Calculated properties

crystal  space group  theory  bulk modulus [GPa]
NaVF3  Pnma  r2SCAN+U  72
HfTaCr4  F-43m  DFT (r2SCAN)  231
Na3MoO3F3  R3  DFT (r2SCAN)  51
NiNa<sub>2</sub>O<sub>2</sub>  I4/mmm  r2SCAN+U  51
CoFeYB<sub>2</sub>  I-4m2  DFT (r2SCAN)  148
Ag<sub>16</sub>Ca<sub>6</sub>N  Im-3m  DFT (r2SCAN)  74
Y<sub>4</sub>GeS<sub>3</sub>  R-3m  DFT (r2SCAN)  84
BaSrCu2O4  P42/nnm  r2SCAN+U  119
Mg<sub>2</sub>SiTe<sub>4</sub>  I-42m  vdW-DF  24
Ga<sub>5</sub>Fe<sub>2</sub>Ba  Immm  DFT (r2SCAN)  58
Al<sub>3</sub>SbAs<sub>2</sub>  Imm2  r2SCAN+rVV10  70
Pb<sub>6</sub>Se<sub>5</sub>Te  C2/m  DFT (PBEsol)  52